Computed values

| compound | space group | functional | result |
|---|---|---|---|
| trigonal MoOs3Al2 | P-3m1 | r2SCAN+rVV10 | volume of the conventional unit cell 83.88 Å³; number of formula units Z 1 |
| hexagonal Cs2NiP | P-6m2 | r2SCAN+rVV10 | cell volume V (Z = 1) 132.1 Å³ |